[DFT-r2SCAN] SrCaMg2F8 (space group I-4, no. 82): volume of the unit cell = 318.5 Å³, number of atoms in the cell = 24, volume per atom = 13.27 Å³
[SevenNet-0 (machine-learned potential)] Ba3ZrTi2Se9 (space group P4mm): volume of the conventional unit cell (Z = 1) = 420.2 Å³, volume per atom = 28.02 Å³
[DFT-r2SCAN] Mg2NiRh5B2 (space group P4/mbm): volume of the unit cell = 249.0 Å³, number of atoms in the cell = 20
[r²SCAN+rVV10] BeInAsTe (space group P3m1, no. 156): unit cell volume = 305.9 Å³, number of formula units Z = 3, volume per atom = 25.49 Å³
[PET-OMAD-S (machine-learned potential)] Ba3P2S8 (space group P-3m1, no. 164): conventional cell volume = 322.1 Å³, number of atoms in the cell = 13
[MACE-MPA-0 (machine-learned potential)] Zr4Al3C6 (space group P63/mmc): unit cell volume (Z = 2) = 323.6 Å³
[PET-OMat-S (machine-learned potential)] half-Heusler MnPtSb: cell volume = 241.7 Å³, number of formula units Z = 4
[DFT-r2SCAN] CaAl2Ge2 (space group P-3m1, no. 164): unit cell volume = 107.6 Å³, number of atoms in the cell = 5